CsCl-type LaZn (Pm-3m) by PBE -> cell volume V (2 atoms) 53.28 Å³
Sr2AuCu (P21/m) by PBEsol -> cell volume V 221.9 Å³, number of formula units Z 2, volume per atom 27.74 Å³
FePb2 (Fmmm) by BLYP -> cell volume V 599.0 Å³, number of formula units Z 8
Sr3SiSe (P3m1) by PBE -> cell volume V 177.4 Å³, number of formula units Z 1, volume per atom 35.48 Å³
tetragonal Pb3S2Se (I4/mmm, no. 139) by SevenNet-l3i5 (machine-learned potential) -> cell volume V (Z = 2) 337.2 Å³
cubic iridium germanide (IrGe) (P213, no. 198) by PBEsol -> cell volume V (Z = 4) 115.0 Å³
orthorhombic intermetallic Ni5Al3 (Cmmm, no. 65) by PBEsol -> cell volume V 181.1 Å³, number of atoms in the cell 16
orthorhombic intermetallic Cd3Ag3In2 (Fmmm, no. 69) by SevenNet-0 (machine-learned potential) -> cell volume V (32 atoms) 665.9 Å³
tetragonal rubidium cadmium arsenide (RbCdAs) (P4/nmm, no. 129) by r²SCAN+rVV10 -> cell volume V (6 atoms) 172.7 Å³
gamma-Ge3N4 (Fd-3m) by r2SCAN -> cell volume V 554.4 Å³, number of formula units Z 8
Li2PdSb (P63/mmc) by r2SCAN -> cell volume V (8 atoms) 151.8 Å³
monoclinic InGaAl2Sb3As (Cm, no. 8) by PBEsol -> cell volume V 458.9 Å³, number of formula units Z 2
SrMgAsBr (R-3m) by r²SCAN+rVV10 -> cell volume V (hexagonal axes) 693.1 Å³, number of formula units Z 6, volume per atom 28.88 Å³
rhombohedral sodium niobium nitride (NaNbN2) (R-3m, no. 166) by r²SCAN+rVV10 -> cell volume V (hexagonal axes, Z = 3) 141.6 Å³, volume per atom 11.80 Å³
cubic intermetallic Ni3Ga7 (Im-3m, no. 229) by r2SCAN -> cell volume V 585.2 Å³, number of formula units Z 4
monoclinic copper iridium telluride (CuIrTe4) (C2/m, no. 12) by r²SCAN+rVV10 -> cell volume V 291.2 Å³, number of atoms in the cell 12, volume per atom 24.27 Å³
triclinic strontium molybdenum phosphide (Sr5Mo2P7) (P-1, no. 2) by r²SCAN+rVV10 -> cell volume V 745.6 Å³, number of formula units Z 2
tetragonal silver cobalt aluminum telluride (AgCo2AlTe4) (I-42m, no. 121) by HSE06 (remark: not the ground state; doubtful: it relaxed to a cell whose proportions differ from the given one's by over 8%) -> cell volume V (Z = 2) 417.9 Å³, volume per atom 26.12 Å³
monoclinic sodium zirconium sulfide (Na4Zr3S14) (C2/c, no. 15) by r²SCAN+rVV10 -> cell volume V (Z = 4) 1974 Å³, volume per atom 23.50 Å³
Li2MnPoO6 (Pnn2) by r2SCAN -> cell volume V 211.2 Å³, number of atoms in the cell 20
rhombohedral calcium bismuth antimonide (Ca2BiSb) (R3m, no. 160) by r2SCAN -> cell volume V (hexagonal axes) 408.4 Å³, number of formula units Z 3
hexagonal intermetallic LiAl3 (P63/mmc, no. 194) by PBEsol -> cell volume V (8 atoms) 128.4 Å³
orthorhombic lead zirconium tin oxide (Pb3ZrSn2O9) (Amm2, no. 38) by PBE -> cell volume V 445.7 Å³, number of formula units Z 2
rhombohedral Be(NO3)F (R3, no. 146) by r²SCAN+rVV10 -> cell volume V (hexagonal axes) 853.2 Å³, number of formula units Z 9
SbNbS4 (P-6m2) by LDA -> cell volume V 116.5 Å³, number of formula units Z 1
tetragonal sodium copper telluride (NaCuTe) (P4/nmm, no. 129) by PBE -> cell volume V (Z = 2) 139.0 Å³
LiInPtSn (F-43m) by PET-MAD-S 1.6 (machine-learned potential) -> cell volume V 288.2 Å³, number of atoms in the cell 16
CsRb3Ca2H8 (Amm2) by MACE-MPA-0+D3(BJ) (machine-learned potential) -> cell volume V (28 atoms) 584.6 Å³
SnPbGe2 (Pmc21) by HSE06 -> cell volume V (8 atoms) 241.4 Å³, volume per atom 30.18 Å³
TmAgSn (P-62m) by r2SCAN -> cell volume V (9 atoms) 205.3 Å³
trigonal BiV2Te3I (P3m1, no. 156) by r²SCAN+D4 -> cell volume V 207.5 Å³, number of formula units Z 1, volume per atom 29.64 Å³
face-centered cubic palladium by PBE -> cell volume V 61.91 Å³, number of atoms in the cell 4